r2SCAN + spin-orbit coupling gives Cu2 Mg1 S4 Sn1 [I-42m] (remark: The undoped crystal's own electrons and holes change the coefficient by 10 μV/K or more up to 10¹⁸ per cm³ at 600 K and up to 10¹⁹ at 900 K, and the second set's often at heavier doping and lower temperature too. Those values, of which some even have their sign reversed, hang on the gap, and on giving electrons and holes the same relaxation time. r2SCAN usually makes a gap too narrow. HSE06 gives these bands a gap of 1.47 eV) an undoped electrical conductivity over relaxation time along the a axis at 300 K of 1.4e-05 ×10¹⁸ per Ω m s, an undoped electrical conductivity over relaxation time along the a axis at 600 K of 0.015 ×10¹⁸ per Ω m s, an undoped electrical conductivity over relaxation time along the a axis at 900 K of 0.20 ×10¹⁸ per Ω m s, an intrinsic σ/τ along c at 300 K of 1.4e-05 ×10¹⁸ per Ω m s, an intrinsic σ/τ along c at 600 K of 0.015 ×10¹⁸ per Ω m s and an intrinsic σ/τ along c at 900 K of 0.20 ×10¹⁸ per Ω m s.